First-principles data

Within PBE+U, trirutile Li2CrF6 is found to have a unit cell volume (18 atoms) of 195.5 Å³. Within PBE+D3(BJ), BiSbSeTe2 in P2/m is found to have a volume of the conventional unit cell of 305.6 Å³, a number of atoms in the cell of 10 and a volume per atom of 30.56 Å³. Within MACE-MPA-0 (machine-learned potential), Sr2ZrTiO6 in Amm2 is found to have a unit cell volume (20 atoms) of 276.3 Å³ and a volume per atom of 13.82 Å³. Within PET-OMAD-S (machine-learned potential), tetragonal molybdenum disilicide is found to have a unit cell volume of 79.65 Å³ and a number of atoms in the cell of 6. Fe6Ga in C2/m was studied in r2SCAN, where its unit cell volume (Z = 2) equals 166.7 Å³. post-aragonite strontium carbonate in Pmmn was studied in r2SCAN, where its cell volume V equals 116.3 Å³ and its number of formula units Z equals 2. Within vdW-DF-cx, TiCl4 in P2/c is found to have a conventional cell volume of 246.6 Å³, a number of formula units Z of 2 and a volume per atom of 24.66 Å³. Ca3Ta3WN8 in R-3m was studied in r2SCAN, where its unit cell volume (hexagonal axes, Z = 3) equals 561.1 Å³ and its volume per atom equals 12.47 Å³. Pt2Co5NiGe4 in Fmm2 was studied in r2SCAN (remark: doubtful), where its unit cell volume (Z = 4) equals 629.3 Å³ and its volume per atom equals 13.11 Å³. Within PBEsol, LaYIr2Zn in Pmmn is found to have a cell volume V (Z = 4) of 407.8 Å³. Fe2Co4AlSi in P4/nmm was studied in r2SCAN, where its cell volume V (Z = 2) equals 178.2 Å³ and its volume per atom equals 11.14 Å³. Within r2SCAN+rVV10, Ba2N in R3m is found to have a conventional cell volume (hexagonal axes, 9 atoms) of 300.8 Å³. Within PET-OMAD-S+D3(BJ) (machine-learned potential), antimony telluride in R-3m is found to have a unit-cell volume (hexagonal axes, 15 atoms) of 444.3 Å³. Within r2SCAN, ThPt5Sb in R-3m is found to have a volume of the conventional unit cell (hexagonal axes, Z = 6) of 782.5 Å³ and a volume per atom of 18.63 Å³. BaOsGa3 in Pm-3m was studied in PBEsol, where its unit cell volume equals 112.0 Å³ and its number of formula units Z equals 1. L12 FeNi3 in Pm-3m was studied in B3LYP, where its conventional cell volume equals 46.40 Å³, its number of formula units Z equals 1 and its volume per atom equals 11.60 Å³.